| Compound | Space group | System | Functional | Contrast of the reflectance between polarisations at 633 nm [points] |
|---|---|---|---|---|
| cubic In5Na3F12 | Im-3 | wavelength: 633, thickness: 10 | r²SCAN+rVV10 | 0 |